When InAl3Sb4 in No. 31 is calculated with HSE06+D3, the M_tot per f.u. is 0.00 μB. When Tb2CF2 in P-3m1 is calculated with r2SCAN (remark: 4f moments left out), the magnetic moment is 0.00 μB/formula unit. When Gd2IrPdSi2 in No. 26 is calculated with PBE+U (remark: another spin order may be lower), the M_tot per f.u. is 14.42 μB. We ran r2SCAN on Zr4Cu3 in No. 139 and found that its net moment per formula unit is 0.00 μB. We ran r2SCAN on La16SnSi11 in P-4 and found that its magnetic moment is 0.00 μB per formula unit. We ran PBEsol on Ag2ZnVTe4 in I-4 (remark: another spin order may be lower) and found that its total magnetic moment is 1.00 μB per formula unit. When Ni2CuGa4 in No. 123 is calculated with r2SCAN, the net moment per formula unit is 0.00 μB. When Sn3MoO6 in No. 7 is calculated with r²SCAN+rVV10, the total spin moment is 0.00 μB per formula unit.